CaO$_2$STi in P4/mmm was studied in MACE-MPA-0 (machine-learned potential), where its cell volume equals 74.15 Å³ and its number of formula units Z equals 1.
Within r2SCAN meta-GGA, Ba$_3$CrS$_5$ (barium chromium sulfide) in P6$_3$/mcm is found to have a cell volume (18 atoms) of 449.5 Å³ and a volume per atom of 24.97 Å³.